Formula & Symmetry & Method & Result \\
\hline
intermetallic CoPd2Ni4 & #160 & EAM (force field) & elastic stiffness constant C44 51.22 GPa; Voigt-Reuss-Hill Poisson ratio ν_VRH 0.333; polycrystalline longitudinal elastic wave velocity v_l 4.859 km s⁻¹; v_t (polycrystal) 2.432 km s⁻¹; Debye temperature derived from elastic moduli 351.8 K \\
intermetallic RhPt4 & #166 & PBEsol+DMFT & largest local d moment surviving at long times in the paramagnet 0.275 μ_B; maximum instantaneous local moment of a d shell 1.314 μ_B; quasiparticle mass enhancement factor m*/m_b 1.090 \\